## NbCoIr (P63/mmc)
DFT-r2SCAN results
energy above the ground-state hull: 21 meV/atom
cohesive energy per atom: 6.47 eV per atom
electronic DOS g(EF): 0.54 per eV per atom
band-structure Sommerfeld coefficient γ_band: 3.84 mJ/(mol K²)
calculated density: 13.66 g cm⁻³
ΔEf with SOC: -0.375 eV per atom